First-principles data

1. NbFeAl in Amm2, (100) surface: DFT (r2SCAN) (remark: on the Nb side of (100), with the saddle 0.09 eV below the gas) Ea(NH3(g) dissociative adsorption, r2SCAN) 0.00 eV